crystal; symmetry; case; theory; remark; result; observed
Ni8Zn; I4/mmm; [110] axis strained uniaxially by +2%; PBEsol+DMFT; -; electronic heat capacity coefficient γ 113.49 mJ/(mol K²); -
AgAl with 2 of 10 Al atoms replaced by Bi; -; -; r²SCAN; it fails the test of stability; "volume change on forming from the elements 0.11 %; heat of formation 0.0836 eV/atom; energy above competing phases 0.1028 eV/atom"; -
Mg2V2O7; P-1; -; r²SCAN; -; "static bulk modulus 86 GPa; bulk modulus at 0 K 82 GPa; bulk modulus at 300 K 74 GPa; heat capacity at constant pressure at 300 K 201 J/(mol K); specific heat at 300 K 0.767 J/(g K)"; heat capacity 203.47 J/(mol K) (triclinic, 298 K)
Pb2CdPtO6; Cmmm; -; r²SCAN; -; "energy above hull 62 meV/atom; cohesive energy 3.92 eV/atom; states at Fermi level 0.12 per eV per atom; unenhanced Sommerfeld coefficient 2.7 mJ/(mol K²); density 9.73 g/cm³; formation energy with spin-orbit coupling -0.932 eV/atom"; -
a-Ge24Te26Se50 (at.%); -; -; r2SCAN+rVV10; a learned potential made the glass; "vibrational entropy at 300 K 5.17 k_B per atom; zero-point energy 25.5 meV/atom"; -
Pr2BC; C2/m; -; r2SCAN+rVV10; -; "isochoric heat capacity (50 K) 25.6 J/(mol K); isochoric heat capacity (100 K) 45.6 J/(mol K); isochoric heat capacity (200 K) 68.0 J/(mol K); isochoric heat capacity (298 K) 79.6 J/(mol K); isochoric heat capacity (600 K) 92.4 J/(mol K); isochoric heat capacity (1000 K) 96.8 J/(mol K)"; -
Ti9Si2C8; P-3m1; -; r2SCAN, harmonic; -; "ratio of the lowest phonon gap's upper edge to its lower (1 if there is no gap) by r2SCAN 1.06; zero-point energy by r2SCAN 78.2 meV per atom; vibrational entropy at 298 K by r2SCAN 274 J/(mol K)"; -
Hf2MoN3; Immm; -; PBEsol+DMFT; -; electronic heat capacity coefficient γ 5.604 mJ/(mol K²); -
Y5NiAu4; P4/mmm; -; r²SCAN; -; "energy above hull 55 meV/atom; cohesive energy 4.68 eV/atom; states at Fermi level 0.57 per eV per atom; unenhanced Sommerfeld coefficient 13.4 mJ/(mol K²); density 9.62 g/cm³; formation energy with spin-orbit coupling -0.809 eV/atom"; -
LaPt3Be2; P6/mmm; -; r2SCAN, harmonic, at constant volume; -; harmonic heat capacity at 298 K by r2SCAN 132.6 J/(mol K); -
Hf2Ag3Au; P4mm; -; r²SCAN; -; "energy above hull 84 meV/atom; cohesive energy 4.28 eV/atom; states at Fermi level 0.31 per eV per atom; unenhanced Sommerfeld coefficient 4.38 mJ/(mol K²); density 13.21 g/cm³; formation energy with spin-orbit coupling -0.164 eV/atom"; -
a-In12As26Te62 (at.%); -; -; r2SCAN+rVV10; a learned potential made the glass; "vibrational entropy at 300 K 5.75 k_B per atom; zero-point energy 19.6 meV/atom"; -
La2Ni2In3; C2/m; -; r²SCAN; -; "energy above hull 74 meV/atom; cohesive energy 3.94 eV/atom; states at Fermi level 0.70 per eV per atom; unenhanced Sommerfeld coefficient 11.48 mJ/(mol K²); density 7.78 g/cm³"; -
CaScPt2Zn; I-4m2; -; r²SCAN; -; "energy above hull 68 meV/atom; cohesive energy 4.77 eV/atom; states at Fermi level 0.41 per eV per atom; unenhanced Sommerfeld coefficient 4.85 mJ/(mol K²); density 8.91 g/cm³; formation energy with spin-orbit coupling -0.952 eV/atom"; -
Ce2Rh3Sn5; Cmc21; -; r²SCAN; -; "energy above hull 0.0 meV/atom; cohesive energy 4.82 eV/atom; states at Fermi level 0.88 per eV per atom; unenhanced Sommerfeld coefficient 20.6 mJ/(mol K²); density 9.02 g/cm³; formation energy with spin-orbit coupling -0.758 eV/atom"; -
a-(Ta2O5)0.462(BaO)0.308(La2O3)0.077(SiO2)0.154; -; -; r2SCAN+rVV10; a learned potential made the glass; "vibrational entropy at 300 K 2.63 k_B per atom; zero-point energy 69.4 meV/atom"; -
rock-salt VN; Fm-3m; double counting: fixed, bands: pbesol, kelvin: 600; PBEsol+DMFT at 600 K with a fixed double counting, paramagnetic; -; "paramagnet's gap by DMFT 0.0 eV; mass enhancement by DMFT 1.58; electronic heat capacity coefficient γ by DMFT, per formula unit 6.5 mJ/(mol K²); paramagnet's largest lasting local moment along one axis by DMFT 0.45 μB; largest instantaneous local moment along one axis by DMFT 1.81 μB"; "VN (B1, Fm-3m): Sommerfeld coefficient 8.6 mJ/(mol K²) (low-temperature specific heat); VN (NaCl type, Fm-3m): band gap 0 eV (a metal, no gap)"
Ti2W3; -; (0001) slab, ~9 Å thick ({111} of the parent cubic lattice), outermost Ti replaced by Al; PBEsol+DMFT; -; electronic heat capacity coefficient γ 11.770 mJ/(mol K²); -
Ba2Mg5Zn4; C2/m; -; r²SCAN; -; "energy above hull 54 meV/atom; cohesive energy 1.79 eV/atom; states at Fermi level 0.55 per eV per atom; unenhanced Sommerfeld coefficient 14.2 mJ/(mol K²); density 3.68 g/cm³"; -
BaAg5In; I-4m2; -; r²SCAN; -; "energy above hull 27 meV/atom; cohesive energy 2.87 eV/atom; states at Fermi level 0.31 per eV per atom; unenhanced Sommerfeld coefficient 5.18 mJ/(mol K²); density 8.56 g/cm³"; -
VCoB2; Pnma; -; r²SCAN; -; "energy above hull 111 meV/atom; cohesive energy 5.94 eV/atom; states at Fermi level 0.59 per eV per atom; unenhanced Sommerfeld coefficient 5.52 mJ/(mol K²); density 6.43 g/cm³"; -
YCo2NiGa4; R-3m; -; r²SCAN; -; "energy above hull 84 meV/atom; cohesive energy 4.07 eV/atom; states at Fermi level 0.36 per eV per atom; unenhanced Sommerfeld coefficient 6.80 mJ/(mol K²); density 7.48 g/cm³"; -
MoGa4; Im-3m; -; r²SCAN; -; "energy above hull 0.0 meV/atom; cohesive energy 3.57 eV/atom; states at Fermi level 0.04 per eV per atom; unenhanced Sommerfeld coefficient 0.50 mJ/(mol K²); density 6.27 g/cm³"; -
Li4ZnGa2; R-3m; -; r2SCAN, quasi-harmonic to first order, at constant pressure, with the electrons' part, if any; -; heat capacity at constant pressure at 300 K by r2SCAN 162.4 J/(mol K); -